At the HISS level, ScGaN2 (space group Cm) shows a unit cell volume of 196.6 Å³ and a number of formula units Z of 4.
At the DFT (PBE) level, LaErPAs (space group R3m) shows a unit cell volume (hexagonal axes, 12 atoms) of 313.3 Å³ and a volume per atom of 26.11 Å³.
At the HSEsol level, tetragonal Rb$_{8}$Na$_{15}$AgSb$_{8}$Se$_{32}$ (space group I$\bar{4}$) shows a unit cell volume of 3977 Å³ and a number of formula units Z of 2.
According to r²SCAN+rVV10, monoclinic hafnia (space group P2$_{1}$/m) has a unit cell volume (6 atoms) of 68.76 Å³.
According to r2SCAN meta-GGA, tetragonal NbFe$_{2}$Au$_{7}$ (space group P4/nmm) has a unit cell volume (60 atoms) of 983.4 Å³.
According to PBE+D2, tetragonal Na$_{2}$CaNI (space group P4/mmm) has a unit cell volume of 109.0 Å³ and a number of atoms in the cell of 5.
According to r2SCAN meta-GGA, tetragonal Y$_{2}$TaNbSi$_{2}$ (space group P$\bar{4}$m2) has a unit cell volume of 124.5 Å³ and a number of formula units Z of 1.
According to r2SCAN meta-GGA, SnO2 (space group C2/m) has a unit cell volume of 252.1 Å³ and a number of formula units Z of 6.
At the DFT (PBEsol) level, orthorhombic ThCrS$_{3}$ (space group Pnma) (remark: not the ground state) shows a unit cell volume (Z = 4) of 367.7 Å³.
At the r2SCAN meta-GGA level, orthorhombic Ti$_{4}$NiC$_{2}$ (space group Cmcm) shows a unit cell volume (Z = 4) of 346.1 Å³.
At the vdW-DF3-opt2 level, 1T-TaTe2 (space group P-3m1) shows a unit cell volume of 80.87 Å³ and a number of atoms in the cell of 3.
According to r2SCAN meta-GGA, SrZnF4 (space group I41/a) has a unit cell volume (Z = 4) of 344.9 Å³.
According to DFT-LDA, trigonal ScInTe$_{3}$ (space group P3m1) has a unit cell volume of 164.1 Å³ and a number of formula units Z of 1.
At the rev-vdW-DF2 level, silver subfluoride (Ag2F) (space group P-3m1) shows a unit cell volume of 44.76 Å³ and a number of formula units Z of 1.
According to r2SCAN meta-GGA, monoclinic CsRbK$_{4}$Br$_{6}$ (space group C2/m) has a unit cell volume of 934.8 Å³ and a number of atoms in the cell of 24.
According to DFT (PBEsol), tetragonal RbAuS$_{2}$ (space group P4/mbm) has a unit cell volume of 209.3 Å³, a number of atoms in the cell of 8 and a volume per atom of 26.17 Å³.
At the DFT (PBEsol) level, cubic ZrAg$_{2}$In (space group Fm$\bar{3}$m) shows a unit cell volume (Z = 4) of 300.7 Å³.
At the r2SCAN meta-GGA level, tetragonal TaSbS$_{5}$ (space group I4mm) shows a unit cell volume (Z = 2) of 480.2 Å³.
At the HSE06 hybrid DFT level, cubic Fe$_{8}$Co$_{4}$SnGe$_{3}$ (space group P$\bar{4}$3m) shows a unit cell volume (16 atoms) of 204.5 Å³.
At the r2SCAN meta-GGA level, tetragonal Ba$_{3}$FeNbO$_{7}$ (space group I4mm) shows a unit cell volume (24 atoms) of 362.2 Å³.
At the r²SCAN+rVV10 level, PbCdTeO6 (space group P-31c) shows a unit cell volume of 227.5 Å³ and a number of formula units Z of 2.
At the MACE-MPA-0 (machine-learned potential) level, Sc4CuAg3O8 (space group R-3m) shows a unit cell volume (hexagonal axes, Z = 3) of 672.6 Å³.
According to LAK, trigonal CrTiSi$_{3}$C$_{5}$ (space group P3m1) has a unit cell volume (10 atoms) of 113.4 Å³ and a volume per atom of 11.34 Å³.
At the HSE06 hybrid DFT level, cubic ZrRu$_{3}$B (space group Pm$\bar{3}$m) shows a unit cell volume of 67.99 Å³ and a number of formula units Z of 1.
According to PET-OMat-S (machine-learned potential), Ir4Rh (space group R-3m) has a unit cell volume (hexagonal axes, 15 atoms) of 216.2 Å³.
At the HSE06 hybrid DFT level, hexagonal MgScAu (space group P$\bar{6}$2m) shows a unit cell volume of 182.4 Å³ and a number of formula units Z of 3.
According to r2SCAN meta-GGA, trigonal Ti$_{5}$MoAl$_{2}$C$_{4}$ (space group P$\bar{3}$m1) has a unit cell volume (Z = 1) of 151.3 Å³ and a volume per atom of 12.61 Å³.
According to WC, L12 AuPd$_{3}$ has a unit cell volume (4 atoms) of 61.17 Å³.
At the DFT (PBEsol) level, tetragonal CrMoPd$_{8}$ (space group P4/m) (remark: not the ground state) shows a unit cell volume of 143.8 Å³ and a number of formula units Z of 1.
At the DFT (PBE) level, monoclinic Zn$_{2}$Ta$_{2}$O$_{7}$ (space group C2/m) shows a unit cell volume (Z = 2) of 308.2 Å³.
According to r²SCAN+rVV10, rhombohedral AlCr$_{2}$VO$_{6}$ (space group R3) has a unit cell volume (hexagonal axes, Z = 3) of 282.0 Å³.
At the DFT (PBEsol) level, tetragonal CsBaSb (space group P4/nmm) shows a unit cell volume of 302.0 Å³ and a number of formula units Z of 2.